Simulation summary

According to r2SCAN+rVV10 with HSE06 band edges, the point defect Cd_In in CdInPSe (space group R3m) (under the most favorable growth conditions for the defect) has a formation energy with Fermi level at valence band top (charge 0) of 1.23 eV and a formation energy with Fermi level at valence band top (charge -1) of 1.27 eV. At the r2SCAN with HSE06 band edges level, the point defect V_S in Ag2MgSiSe3S (space group Cm) (under the most favorable growth conditions for the defect) shows a formation energy with Fermi level at valence band top (charge +2) of 0.79 eV, a formation energy with Fermi level at valence band top (charge +1) of 1.61 eV, a formation energy with Fermi level at valence band top (charge 0) of 1.59 eV, a formation energy with Fermi level at valence band top (charge -1) of 3.18 eV and a formation energy with Fermi level at valence band top (charge -2) of 5.28 eV. At the r2SCAN with HSE06 band edges level, the point defect As_S in PtS (space group P4_2/mmc) (under the most favorable growth conditions for the defect) shows a formation energy with Fermi level at valence band top (charge 0) of 1.69 eV and a formation energy with Fermi level at valence band top (charge -1) of 1.76 eV. According to r2SCAN with HSE06 band edges, the point defect Te_i in Ge(TeO3)2 (space group P2_1/c) (under the most favorable growth conditions for the defect) (remark: further charges may be stable) has a formation energy with Fermi level at valence band top (charge +4) of -4.42 eV, a formation energy with Fermi level at valence band top (charge +3) of -3.22 eV, a formation energy with Fermi level at valence band top (charge +2) of -2.43 eV, a formation energy with Fermi level at valence band top (charge +1) of 0.11 eV, a formation energy with Fermi level at valence band top (charge 0) of 2.76 eV and a formation energy with Fermi level at valence band top (charge -1) of 7.77 eV. At the r2SCAN+rVV10 with HSE06 band edges level, interstitial H in SrAl2Se4 (space group Cccm) (in the growth that favours it most) shows a formation energy with Fermi level at valence band top (charge +1) of 0.38 eV and a formation energy with Fermi level at valence band top (charge -1) of 4.43 eV. According to r2SCAN with HSE06 band edges, the point defect Ti_Ta in wolframite-type ScTaO4 (space group P2/c) (under the most favorable growth conditions for the defect) (remark: further charges may be stable) has a formation energy with Fermi level at valence band top (charge +1) of 0.79 eV, a formation energy with Fermi level at valence band top (charge 0) of 1.71 eV, a formation energy with Fermi level at valence band top (charge -1) of 2.83 eV and a formation energy with Fermi level at valence band top (charge -2) of 8.00 eV. At the r2SCAN with HSE06 band edges level, the point defect Al_P in cubic AlP (under the most favorable growth conditions for the defect) (remark: further charges may be stable) shows a formation energy with Fermi level at valence band top (charge +4) of 0.94 eV, a formation energy with Fermi level at valence band top (charge +3) of 1.40 eV, a formation energy with Fermi level at valence band top (charge +2) of 1.89 eV, a formation energy with Fermi level at valence band top (charge +1) of 2.27 eV, a formation energy with Fermi level at valence band top (charge 0) of 3.49 eV and a formation energy with Fermi level at valence band top (charge -1) of 4.99 eV. According to r2SCAN with HSE06 band edges, the point defect V_Ca in Ca3AsN (space group Pnma) (8d (0.22, 0.02, 0.72), at the defect's most favourable chemical potentials) (remark: further charges may be stable) has a formation energy with Fermi level at valence band top (charge +4) of 3.42 eV, a formation energy with Fermi level at valence band top (charge -1) of 2.87 eV and a formation energy with Fermi level at valence band top (charge -2) of 3.05 eV. At the r2SCAN+rVV10 with HSE06 band edges level, the point defect V_Pt in PtN2S2 (space group C2/m) (at the chemical potentials of the host's decomposition phases) (remark: further charges may be stable) shows a formation energy with Fermi level at valence band top (charge +2) of 2.94 eV, a formation energy with Fermi level at valence band top (charge +1) of 2.02 eV, a formation energy with Fermi level at valence band top (charge 0) of 2.88 eV, a formation energy with Fermi level at valence band top (charge -1) of 4.86 eV, a formation energy with Fermi level at valence band top (charge -2) of 7.26 eV and a formation energy with Fermi level at valence band top (charge -3) of 10.34 eV. According to r2SCAN with HSE06 band edges, the point defect Al_Zn in SrZnO2 (space group Pnma) (under the most favorable growth conditions for the defect) (remark: further charges may be stable) has a formation energy with Fermi level at valence band top (charge +1) of -2.29 eV and a formation energy with Fermi level at valence band top (charge 0) of 1.53 eV. According to r2SCAN+rVV10 with HSE06 band edges, Sb on Sn's site in 4H-SnS2 (space group P63mc) (in the growth that favours it most) has a formation energy with Fermi level at valence band top (charge +1) of -0.97 eV and a formation energy with Fermi level at valence band top (charge -1) of 2.27 eV. According to r2SCAN with HSE06 band edges, the point defect F_O in La2(SeO3)3 (space group Pnma) (Wyckoff position 4c at (0.16, 0.25, 0.07), growth conditions giving the defect its lowest formation energy) has a formation energy with Fermi level at valence band top (charge +1) of -0.93 eV, a formation energy with Fermi level at valence band top (charge 0) of 1.11 eV and a formation energy with Fermi level at valence band top (charge -1) of 3.62 eV. According to r2SCAN with HSE06 band edges, interstitial S in Zn4P6N12S (space group I-43m) (in equilibrium with the phases into which the crystal would decompose) has a formation energy with Fermi level at valence band top (charge +2) of 1.33 eV, a formation energy with Fermi level at valence band top (charge +1) of 1.69 eV, a formation energy with Fermi level at valence band top (charge 0) of 3.10 eV, a formation energy with Fermi level at valence band top (charge -1) of 7.17 eV and a formation energy with Fermi level at valence band top (charge -2) of 12.10 eV. At the r2SCAN+rVV10 with HSE06 band edges level, Sr on Ag's site in Ag2CdSnSeS3 (space group Cm) (in the growth that favours it most) shows a formation energy with Fermi level at valence band top (charge +1) of 0.54 eV, a formation energy with Fermi level at valence band top (charge 0) of 1.65 eV and a formation energy with Fermi level at valence band top (charge -1) of 3.23 eV. At the r2SCAN+rVV10 with HSE06 band edges level, the point defect F_Se in AgBiP2Se6 (space group R-3) (18f (0.0, 0.37, 0.63), growth conditions giving the lowest defect formation energy) shows a formation energy with Fermi level at valence band top (charge +1) of 0.24 eV and a formation energy with Fermi level at valence band top (charge -1) of 1.98 eV. At the r2SCAN+rVV10 with HSE06 band edges level, the point defect P_Se in Si2Se (space group Cmcm) (under the most favorable growth conditions for the defect) shows a formation energy with Fermi level at valence band top (charge +1) of 1.66 eV, a formation energy with Fermi level at valence band top (charge 0) of 1.02 eV and a formation energy with Fermi level at valence band top (charge -1) of 1.26 eV.